First-principles data

TiSmGe [I4/mmm] was studied in DFT (PBEsol), where its mean density of states in a window of roughly ±0.2 eV centred on E_F equals 3.571 states/eV per atom, its spin polarisation of the electronic states near the Fermi level equals 78.91 % and its maximum site-projected spin moment equals 5.649 Bohr magnetons.

Within r2SCAN meta-GGA, Ni2Pt3 [C2/m] is found to have a mean density of states in a window of roughly ±0.2 eV centred on E_F of 0.971 states/eV per atom, a spin polarisation of the electronic states near the Fermi level of -61.06 % and a maximum site-projected spin moment of 0.944 Bohr magnetons.

Within r²SCAN-L, InAuPtLa [R3m] is found to have a mean density of states in a window of roughly ±0.2 eV centred on E_F of 0.592 states/eV per atom and a Fermi velocity averaged over the Fermi surface of 5.691 10⁵ m/s.

MoRh2O6(001) surface [P4_2/mnm] (13.5 Å thick film) was studied in DFT (PBEsol), where its mean density of states in a window of roughly ±0.2 eV centred on E_F equals 0.587 states/eV per atom.

Within r2SCAN meta-GGA, FeNb3 [Fm-3m] (at the lattice parameters of Nb3Ru) is found to have a mean density of states in a window of roughly ±0.2 eV centred on E_F of 0.844 states/eV per atom, a Fermi velocity averaged over the Fermi surface of 4.122 10⁵ m/s, a spin polarisation of the electronic states near the Fermi level of -24.50 % and a maximum site-projected spin moment of 2.489 Bohr magnetons.

HfSc2Cu [P4/mmm] was studied in HSE06 hybrid DFT, where its mean density of states in a window of roughly ±0.2 eV centred on E_F equals 0.750 states/eV per atom.

Within vdW-DF2, ZrHfCa2P4 [P2/m] is found to have a mean density of states in a window of roughly ±0.2 eV centred on E_F of 0.116 states/eV per atom.

NiAuBa2Sb2 [P-6m2] was studied in WC, where its mean density of states in a window of roughly ±0.2 eV centred on E_F equals 0.642 states/eV per atom.

InAuSc(10-10) surface [P6_3/mmc] (16.5 Å thick film) was studied in DFT-LDA, where its mean density of states in a window of roughly ±0.2 eV centred on E_F equals 0.600 states/eV per atom.

Within vdW-DF2, the (001) surface of ReTe2 [Pa-3] (6.5 Å film) is found to have a mean density of states in a window of roughly ±0.2 eV centred on E_F of 0.632 states/eV per atom.

TaZrC2 [Pmmn] was studied in DFT (PBEsol), where its mean density of states in a window of roughly ±0.2 eV centred on E_F equals 0.278 states/eV per atom, its G_H equals 202.3 GPa, its VRH Young's modulus equals 491.7 GPa, its VRH Poisson's ratio equals 0.215, its aggregate compressional wave velocity V_P equals 7.306 km/s and its polycrystalline transverse sound velocity equals 4.400 km/s.

Ti2ZrMoN4 [P-6m2] was studied in HSE12+SOC, where its mean density of states in a window of roughly ±0.2 eV centred on E_F equals 0.369 states/eV per atom.